DFT results

Compound  Space group  Functional  Remark  Result
InAlN2  Pna21  r2SCAN+rVV10  -  unit cell volume (16 atoms) 202.4 Å³
PtSeO3  C2/m  HSE06+D3  -  volume of the conventional unit cell 291.6 Å³; number of formula units Z 4; volume per atom 14.58 Å³
Mn4CuAl5  P4/mmm  PBEsol  -  unit cell volume (Z = 1) 127.4 Å³; volume per atom 12.74 Å³
BaSrMgWO6  F-43m  PET-OMat-S (machine-learned potential)  -  unit-cell volume (40 atoms) 537.4 Å³
Mg2Zn4S3Te3  Cm  PET-OMAD-S (machine-learned potential)  -  unit cell volume 594.6 Å³; number of formula units Z 2; volume per atom 24.77 Å³
CaPd2Ge2  I4/mmm  PBE  -  unit cell volume 193.1 Å³; number of atoms in the cell 10
Dy4MgAl2ZrO12  P-1  r2SCAN+rVV10  -  unit cell volume (Z = 1) 221.4 Å³
rhombohedral lanthanum gallate  R-3c  PBE  -  volume of the conventional unit cell (hexagonal axes) 364.9 Å³; number of formula units Z 6
HgZn3S4  P3m1  PBEsol  -  unit cell volume (16 atoms) 330.7 Å³
Cs2MgCl4  I4/mmm  BLYP+D3(BJ)  -  conventional cell volume 436.1 Å³; number of atoms in the cell 14
zinc-blende GaP  F-43m  r2SCAN  -  volume of the unit cell 164.4 Å³; number of formula units Z 4; volume per atom 20.56 Å³
Sr2Ca2Cd2P2BiSb  Cm  CAM-B3LYP+SOC  -  unit cell volume (Z = 2) 585.3 Å³; volume per atom 29.26 Å³
PtNO2F6  Cmmm  HSE06+D3(BJ)  doubtful: it relaxed to a cell whose proportions differ from the given one's by over 8%  unit cell volume 277.0 Å³; number of formula units Z 2
Cd3Sn2PbAs3Sb3  Cm  PBEsol  -  unit cell volume 752.0 Å³; number of atoms in the cell 24
CsAgCdTe2  I-4m2  PET-OMAD-S (machine-learned potential)  -  cell volume (Z = 2) 322.8 Å³; volume per atom 32.28 Å³
wurtzite magnesium selenide  -  MN15  -  conventional cell volume 105.9 Å³; number of formula units Z 2